Simulation summary

Task: estimate the DFT (r2SCAN) result for Mn4MoZr (space group No. 216).
Answer: interband ε2 (3 eV) 19 and interband ε2 (5 eV) 11

Q: What does DFT (r2SCAN) give for Ni15MgLa47N (space group No. 8) (remark: the magnetic order is undecided)?
A: The largest atomic moment is 0.08 μB, the magnetisation is 0.00 T and the size of the spin polarisation at Fermi level is 1 %.